DFT results

hexagonal Cd(OH)Cl (cadmium hydroxychloride) in P63mc
functional: r2SCAN+rVV10, harmonic, at constant volume
harmonic heat capacity at 298 K by r2SCAN: 74.4 J/(mol K)

monoclinic PdGeO4 in C2/m
functional: r2SCAN+rVV10
vibrational entropy (50 K): 4.8 J/(mol K)
vibrational entropy (100 K): 17.4 J/(mol K)
vibrational entropy (200 K): 51.0 J/(mol K)
vibrational entropy (298 K): 86.4 J/(mol K)
vibrational entropy (600 K): 171.6 J/(mol K)
vibrational entropy (1000 K): 243.6 J/(mol K)

tetragonal Ca6MgIn in I4/mmm
functional: r2SCAN
energy above hull: 41 meV/atom
cohesive energy: 2.25 eV/atom
states at Fermi level: 0.77 per eV per atom
unenhanced Sommerfeld coefficient: 14.64 mJ/(mol K²)
density: 2.18 g/cm³

trigonal ZrNb2ReS8 in P3m1, ε_biax = +1.6% in the (0001) plane
functional: PBEsol+DMFT
remark: doubtful: the k-mesh, or the interpolation on it, may be too coarse
electronic heat capacity coefficient γ: 23.72 mJ/(mol K²)